First-principles data

Task: estimate the r²SCAN result for CuMg2AlSe4 (I-42m).
Answer: F_vib including zero-point energy at 50 K 34 meV per atom, F_vib including zero-point energy at 100 K 30 meV per atom, F_vib including zero-point energy at 200 K 11 meV per atom, F_vib including zero-point energy at 298 K -18 meV per atom, F_vib including zero-point energy at 600 K -150 meV per atom and F_vib including zero-point energy at 1000 K -385 meV per atom

Q: What does r2SCAN+U give for Sr2FePtO6 (P2_1/c) (at 300 K)?
A: The frequency at 50% cumulative lattice thermal conductivity is 60 cm^-1 and the frequency at 90% cumulative lattice thermal conductivity is 185 cm^-1.